Calculated properties

With optB88-vdW, we obtain for Ta5Ru (space group C2/m, No. 12) a density of states within about 0.2 eV of the Fermi energy of 0.696 states/eV per atom.